Computed values

Zr2NiGa3 in Cm by DFT-r2SCAN → formation energy relative to the convex hull 20 meV per atom, cohesive energy of the solid 4.74 eV atom⁻¹, DOS(E_F) 0.46 per eV per atom, band-structure Sommerfeld coefficient γ_band 6.48 mJ/(mol K²), ρ 7.52 g/cm³
FeB in Cmcm by PBEsol+DMFT → coefficient of the T-linear term in the electronic heat capacity 29.14 mJ/(mol K²) [observed: FeB (Pnma): Sommerfeld coefficient 10.33 mJ/(mol K²)]
HfTiZr2O2 in P1, at 4.5 GPa by PBEsol+DMFT → coefficient of the T-linear term in the electronic heat capacity 4.728 mJ/(mol K²)
ScIrSn2 in Cmcm by DFT-r2SCAN → formation energy relative to the convex hull 84 meV per atom, cohesive energy of the solid 4.98 eV atom⁻¹, DOS(E_F) 0.39 per eV per atom, band-structure Sommerfeld coefficient γ_band 3.72 mJ/(mol K²), ρ 9.65 g/cm³, SOC-corrected formation energy -0.552 eV atom⁻¹
Co2Ag in I4/mmm by PBEsol+DMFT → coefficient of the T-linear term in the electronic heat capacity 96.24 mJ/(mol K²)
Pd5Zn3 in Pbam by DFT-r2SCAN → formation energy relative to the convex hull 0.0 meV per atom, cohesive energy of the solid 3.63 eV atom⁻¹, DOS(E_F) 0.26 per eV per atom, band-structure Sommerfeld coefficient γ_band 4.88 mJ/(mol K²), ρ 10.61 g/cm³
V2Ni10AsP in I4/mmm by PBEsol+DMFT → coefficient of the T-linear term in the electronic heat capacity 79.24 mJ/(mol K²)
Ca2Pd6B in Fm-3m by DFT-r2SCAN → formation energy relative to the convex hull 0.0 meV per atom, cohesive energy of the solid 4.58 eV atom⁻¹, DOS(E_F) 0.21 per eV per atom, band-structure Sommerfeld coefficient γ_band 4.50 mJ/(mol K²), ρ 8.46 g/cm³